Simulation summary

r²SCAN gives lithium rubidium molybdate (RbLiMoO4) [Cc] a constant-volume heat capacity (Cv, 50 K) of 43.4 J/(mol K), a constant-volume heat capacity (Cv, 100 K) of 73.5 J/(mol K), a constant-volume heat capacity (Cv, 200 K) of 111.3 J/(mol K), a constant-volume heat capacity (Cv, 298 K) of 133.0 J/(mol K), a constant-volume heat capacity (Cv, 600 K) of 159.6 J/(mol K) and a constant-volume heat capacity (Cv, 1000 K) of 168.7 J/(mol K).

r²SCAN gives a-Co0.74Ga0.05P0.21 (remark: a learned potential made the glass) a S_vib(300 K) of 3.37 k_B per atom and a zero-point vibrational energy of 40.9 meV atom⁻¹.